DFT (LDA) run on rhombohedral KHCl2 (space group #166) (remark: without LO-TO splitting) finished: ω_max(Γ) = 1065 cm^-1